| Compound | Symmetry | Functional | Result |
|---|---|---|---|
| La4RhH8 | Pm-3m | r²SCAN | volume of the unit cell 195.9 Å³; number of atoms in the cell 13 |
| monoclinic AcSBr | P2_1/c | r2SCAN+rVV10 | volume of the unit cell 386.4 Å³; number of formula units Z 4 |
| orthorhombic YZr2Sn | Cmcm | GGA-PBEsol | volume of the unit cell 394.6 Å³; number of formula units Z 4; volume per atom 24.66 Å³ |
| NiAs-type NiTe | - | SevenNet-l3i5 (machine-learned potential) | volume of the unit cell (4 atoms) 73.95 Å³ |
| tetragonal MgP2 | I4_122 | MACE-MPA-0 (machine-learned potential) | volume of the unit cell (12 atoms) 258.3 Å³ |
| orthorhombic MnFe5Pt2 | Pmmm | r²SCAN | volume of the unit cell (8 atoms) 107.3 Å³ |
| monoclinic Sn3GeO4 | Cm | rev-vdW-DF2 | volume of the unit cell 274.8 Å³; number of formula units Z 2 |
| orthorhombic Hf2Al3 | Fdd2 | r2SCAN+rVV10 | volume of the unit cell 713.6 Å³; number of atoms in the cell 40; volume per atom 17.84 Å³ |
| rhombohedral SbAl3BAs5 | R3m | r²SCAN | volume of the unit cell (hexagonal axes, Z = 3) 684.0 Å³ |
| tetragonal Pd2OCl2 | I4_1/amd | r²SCAN | volume of the unit cell (Z = 4) 400.6 Å³ |
| monoclinic FrK2AgAu2Bi2 | C2/m | GAM | volume of the unit cell (16 atoms) 610.4 Å³; volume per atom 38.15 Å³ |
| rhombohedral ordered ScTe0.5S0.5 | R3m | r²SCAN | volume of the unit cell (hexagonal axes) 253.4 Å³; number of atoms in the cell 12 |